Simulation summary

* Cd2Mg3S3Se2 (Imm2), +1.6% biaxial strain in the (010) plane, other dimensions held: optB88-vdW average electron effective mass 0.19 mₑ
* BiMg4AsN6 (Cm, monoclinic): DFT-r2SCAN average electron effective mass 0.29 mₑ
* Mo2WSe6 (P-6m2, hexagonal), +3% biaxial strain parallel to (0001), zero out-of-plane strain: DFT-r2SCAN average electron effective mass 0.66 mₑ
* C15H12Br2O3 (P-1, triclinic): r²SCAN+rVV10 average electron effective mass 46.00 mₑ
* SnSe (P21/m, monoclinic): M06-SX (remark: doubtful) average electron effective mass 0.16 mₑ
* Cu2SiSe3 (Cc): DFT (LDA) average electron effective mass 0.07 mₑ
* BaSrMgSb2 (Cmc21): HISS average electron effective mass 0.29 mₑ
* Bi2Ga2Pt4Zr3Hf (C2, monoclinic): DFT-HSE06 average electron effective mass 0.69 mₑ
* shirokshinite (Mg2NaKSi4O10F2): DFT-r2SCAN average electron effective mass 0.51 mₑ
* Mo3WSe2S6 (P-6m2, hexagonal): r²SCAN+rVV10 average electron effective mass 0.67 mₑ
* NaClO2 (C2/c, monoclinic): DFT-r2SCAN average electron effective mass 1.10 mₑ
* FePSe (P21/c), +0.75% uniaxial strain along [001]: DFT-HSE06 average electron effective mass 2.49 mₑ